{"formula": "palladium telluride PdTe5", "sg": "P4/mmm", "xc": "PBEsol", "total spin moment [μB per formula unit]": 0.00}
{"formula": "cubic spinel NiCo2O4", "xc": "r2SCAN", "remark": "another spin order may be lower", "total spin moment [μB per formula unit]": 2.00}
{"formula": "TiPt2", "sg": "I4/mmm", "xc": "r2SCAN", "total spin moment [μB per formula unit]": 0.00}
{"formula": "protactinium telluride PaTe3", "sg": "P2_1/m", "xc": "vdW-DF-cx", "total spin moment [μB per formula unit]": 0.00}
{"formula": "barium molybdenum tungsten oxide BaMoWO6", "sg": "P312", "xc": "OFR2", "remark": "another spin order may be lower", "total spin moment [μB per formula unit]": 2.00}
{"formula": "magnesium ruthenium oxide MgRuO4", "sg": "Cmcm", "xc": "r2SCAN", "total spin moment [μB per formula unit]": 0.00}
{"formula": "CsFeO2", "sg": "I-42d", "xc": "r2SCAN+U", "total spin moment [μB per formula unit]": 0.00}
{"formula": "Ti-Mn-Ag compound Ti4MnAg3", "sg": "P4/mmm", "xc": "LDA", "total spin moment [μB per formula unit]": 0.00}
{"formula": "MoAl31Sb8As24", "sg": "Cm", "xc": "r2SCAN+rVV10", "total spin moment [μB per formula unit]": 0.00}
{"formula": "Fe2Ti3P6O24Te", "sg": "P1", "xc": "r2SCAN+U", "total spin moment [μB per formula unit]": 6.00}
{"formula": "TiMoC2", "sg": "R-3m", "xc": "PBEsol", "total spin moment [μB per formula unit]": 0.00}
{"formula": "strontium lanthanum iron oxide Sr2LaFe3O9", "sg": "P-3m1", "xc": "vdW-DF-C09", "remark": "other calculations of this phase find no net moment", "total spin moment [μB per formula unit]": 9.90}
{"formula": "CaPt", "sg": "Pm-3m", "xc": "r2SCAN+rVV10", "total spin moment [μB per formula unit]": 0.00}
{"formula": "DyThNi4", "sg": "Pmmm", "xc": "r2SCAN", "remark": "4f moments left out; the magnetic order is undecided", "total spin moment [μB per formula unit]": 0.00}
{"formula": "Ba-Rh-Zn compound BaRhZn3", "sg": "Imma", "xc": "r2SCAN+rVV10", "total spin moment [μB per formula unit]": 0.00}
{"formula": "Gd-Rh-Zn compound Gd3RhZn2", "sg": "P4/mmm", "xc": "HSE06", "remark": "another spin order may be lower", "total spin moment [μB per formula unit]": 22.23}
{"formula": "Sc2O2ClF", "sg": "Pmmn", "xc": "HSE06+D3", "total spin moment [μB per formula unit]": 0.00}
{"formula": "Mg2Ti3B2O4", "sg": "P-6m2", "xc": "r2SCAN", "total spin moment [μB per formula unit]": 0.00}
{"formula": "magnesiocoulsonite (MgV2O4)", "xc": "LDA", "remark": "not the ground state", "total spin moment [μB per formula unit]": 3.62}
{"formula": "Gd5ScTeO12", "sg": "P1", "xc": "PBEsol", "remark": "another spin order may be lower", "total spin moment [μB per formula unit]": 35.00}
{"formula": "Cu3SeS2", "sg": "R-3m", "xc": "r2SCAN", "total spin moment [μB per formula unit]": 0.00}
{"formula": "magnesium beryllium aluminum telluride MgBeAl2Te5", "sg": "Cm", "xc": "r2SCAN", "total spin moment [μB per formula unit]": 0.00}
{"formula": "barium iron indium oxide Ba2FeInO5", "sg": "Imma", "xc": "r2SCAN+U", "total spin moment [μB per formula unit]": 0.00}
{"formula": "Cs2Au5", "sg": "P63/mmc", "xc": "r2SCAN", "total spin moment [μB per formula unit]": 0.00}
{"formula": "praseodymium aluminum germanide Pr2Al2Ge", "sg": "Cmcm", "xc": "r2SCAN", "remark": "4f moments left out; the magnetic order is undecided", "total spin moment [μB per formula unit]": 0.51}
{"formula": "Gd-Zn-Al compound GdZn2Al2", "sg": "I4/mmm", "xc": "WC", "remark": "another spin order may be lower", "total spin moment [μB per formula unit]": 7.06}
{"formula": "Ta-W compound Ta7W5", "sg": "P4/mmm", "xc": "r2SCAN", "total spin moment [μB per formula unit]": 0.00}
{"formula": "indium zirconium nitride InZr3N5", "sg": "C2/m", "xc": "r2SCAN", "total spin moment [μB per formula unit]": 0.00}
{"formula": "Co-Cu-Al compound Co2CuAl2", "sg": "Cm", "xc": "HISS", "remark": "another spin order may be lower", "total spin moment [μB per formula unit]": 3.67}
{"formula": "K4FeCrO8", "sg": "Pmn21", "xc": "r2SCAN+U", "remark": "the magnetic order is undecided", "total spin moment [μB per formula unit]": 2.00}
{"formula": "lanthanum niobium oxide LaNbO4", "sg": "P2_1/c", "xc": "r2SCAN+rVV10", "total spin moment [μB per formula unit]": 0.00}
{"formula": "VMoSeTe3", "sg": "P-3m1", "xc": "rev-vdW-DF2", "remark": "another spin order may be lower", "total spin moment [μB per formula unit]": 0.83}